Crystal & Space group & Functional & Result \\
\hline
scheelite-type BaMoO4 & I41/a & r²SCAN & electron density of states mass 4.6 m_e; effective density of conduction states at 300 K 2.5e+20 per cm³; distance to the next conduction band 0.00 eV; hole mass 4.5 m_e; hole density of states mass 9.3 m_e; effective density of valence states at 300 K 7.1e+20 per cm³ \\
Li3Fe2(PO4)3 & R-3 & r²SCAN+U & electron density of states mass 19 m_e; effective density of conduction states at 300 K 2.1e+21 per cm³; distance to the next conduction band of its spin 0.01 eV; distance to the conduction bottom of the other spin 0.38 eV; hole mass 7.6 m_e; hole density of states mass 8.3 m_e \\
Sc$_{3}$Am(BO$_{3}$)$_{4}$ & C2, No. 5 & r²SCAN & electron density of states mass 21 m_e; effective density of conduction states at 300 K 2.4e+21 per cm³; distance to the next conduction band of its spin 2.86 eV; distance to the conduction bottom of the other spin 2.56 eV; hole density of states mass 19 m_e; effective density of valence states at 300 K 2.1e+21 per cm³ \\
Cs2TlSbBr6 & P21/c & r²SCAN+rVV10 & electron density of states mass 0.57 m_e; effective density of conduction states at 300 K 1.1e+19 per cm³; distance to the next conduction band 0.01 eV; hole mass 0.23 m_e; hole density of states mass 0.22 m_e; effective density of valence states at 300 K 2.6e+18 per cm³ \\
Li$_{2}$Fe$_{2}$NpO$_{6}$ & C2/m, No. 12 & r²SCAN+U & electron density of states mass 9.4 m_e; effective density of conduction states at 300 K 7.2e+20 per cm³; distance to the next conduction band of its spin 0.00 eV; hole mass 12 m_e; hole density of states mass 12 m_e; effective density of valence states at 300 K 1e+21 per cm³ \\
LiRaYO$_{3}$ & Cmcm, No. 63 & r²SCAN & electron density of states mass 0.63 m_e; effective density of conduction states at 300 K 1.3e+19 per cm³; distance to the next conduction band 0.73 eV; hole mass 2.5 m_e; hole density of states mass 3.9 m_e; effective density of valence states at 300 K 1.9e+20 per cm³ \\
CuFeIO$_{6}$ & Pc, No. 7 & r²SCAN & electron density of states mass 13 m_e; effective density of conduction states at 300 K 1.1e+21 per cm³; distance to the next conduction band of its spin 0.00 eV; hole mass 8.4 m_e; hole density of states mass 8.0 m_e; effective density of valence states at 300 K 5.6e+20 per cm³ \\
CaNiFeO(PO$_{4}$)$_{2}$ & Pnma, No. 62 & r²SCAN+U & electron density of states mass 3.0 m_e; effective density of conduction states at 300 K 1.3e+20 per cm³; distance to the next conduction band of its spin 0.00 eV; distance to the conduction bottom of the other spin 1.75 eV; hole mass 8.0 m_e; hole density of states mass 8.9 m_e \\
RbNdS$_{2}$ & R$\bar{3}$m, No. 166 & r²SCAN+rVV10 & electron density of states mass 1.4 m_e; effective density of conduction states at 300 K 4e+19 per cm³; distance to the next conduction band 2.50 eV; hole mass 0.93 m_e; hole density of states mass 1.8 m_e; effective density of valence states at 300 K 6.2e+19 per cm³ \\
CsLuFeS3 & Cmcm & r²SCAN+rVV10 & electron density of states mass 3.1 m_e; effective density of conduction states at 300 K 1.3e+20 per cm³; distance to the next conduction band of its spin 0.00 eV; hole mass 1.0 m_e; hole density of states mass 2.0 m_e; effective density of valence states at 300 K 6.9e+19 per cm³ \\
CsRbFe$_{2}$Br$_{8}$ & P$\bar{1}$, No. 2 & r²SCAN+U+rVV10 & electron density of states mass 16 m_e; effective density of conduction states at 300 K 1.6e+21 per cm³; distance to the next conduction band of its spin 0.00 eV; hole mass 4.4 m_e; hole density of states mass 4.4 m_e; effective density of valence states at 300 K 2.3e+20 per cm³ \\
Ba$_{2}$NpHfO$_{6}$ & C2/m, No. 12 & r²SCAN & electron density of states mass 31 m_e; effective density of conduction states at 300 K 4.4e+21 per cm³; distance to the next conduction band of its spin 0.21 eV; hole mass 13 m_e; hole density of states mass 16 m_e; effective density of valence states at 300 K 1.6e+21 per cm³ \\
Cs$_{3}$Na$_{2}$I$_{3}$Cl$_{2}$ & I4/mmm, No. 139 & r²SCAN+rVV10 & electron density of states mass 0.37 m_e; effective density of conduction states at 300 K 5.6e+18 per cm³; distance to the next conduction band 0.35 eV; hole mass 2.0 m_e; hole density of states mass 4.7 m_e; effective density of valence states at 300 K 2.6e+20 per cm³ \\
NaAlSi3O8 & P-1 & r²SCAN & electron density of states mass 0.49 m_e; effective density of conduction states at 300 K 8.7e+18 per cm³; distance to the next conduction band 2.94 eV; hole mass 6.5 m_e; hole density of states mass 8.1 m_e; effective density of valence states at 300 K 5.8e+20 per cm³ \\
C$_{12}$H$_{18}$IN & P2$_{1}$, No. 4 & r²SCAN+rVV10 & electron density of states mass 7.4 m_e; effective density of conduction states at 300 K 5.1e+20 per cm³; distance to the next conduction band 0.00 eV; hole mass 15 m_e; hole density of states mass 13 m_e; effective density of valence states at 300 K 1.2e+21 per cm³ \\
RbBaCrH$_{6}$ & F$\bar{4}$3m, No. 216 & r²SCAN & electron density of states mass 1.8 m_e; effective density of conduction states at 300 K 6.3e+19 per cm³; distance to the next conduction band of its spin 0.09 eV; hole density of states mass 36 m_e; effective density of valence states at 300 K 5.4e+21 per cm³; distance to the next valence band of its spin 0.00 eV \\